HSE run on O6 Pb2 Pd1 (Pnnm, No. 58) finished: calculated smallest direct gap = 1.96 eV, calculated E_g^SOC = 1.67 eV, calculated direct gap E_g,dir with spin-orbit coupling included = 1.98 eV
HSE run on Dy2 Li3 Se6 Tm1 (C2/m, No. 12) (remark: 4f levels left out) finished: calculated smallest direct gap = 2.98 eV
HSE run on PbIBr2 (C2/m) finished: calculated smallest direct gap = 2.65 eV, calculated E_g^SOC = 2.36 eV, calculated direct gap E_g,dir with spin-orbit coupling included = 2.39 eV
r²SCAN run on Li4 Se4 Ti1 (I-42m, No. 121) finished: calculated smallest direct gap = 2.71 eV